Calculated properties

Calculations on Ag1 Al1 Ga2 Gd1 in I$\bar{4}$m2, no. 119 with DFT (PBEsol) yield a conventional cell volume (Z = 2) of 187.3 Å³ and a volume per atom of 18.73 Å³. With DFT (PBEsol), we obtain for Ti5AlSiC3 in R3m a conventional cell volume (hexagonal axes, 30 atoms) of 375.0 Å³. With DFT (PBEsol), we obtain for Sc2RhGa3 in P63/mmc a conventional cell volume (12 atoms) of 196.0 Å³. Calculations on Ca3 Mg1 Se4 in Cmmm, no. 65 with r²SCAN+rVV10 yield a conventional cell volume (Z = 2) of 390.9 Å³.